Simulation summary

| formula | symmetry | functional | cell volume V [Å³] | number of atoms in the cell |
|---|---|---|---|---|
| Hf2Co3NiSi4 | P-4m2 | DFT-PBEsol | 130.4 | 10 |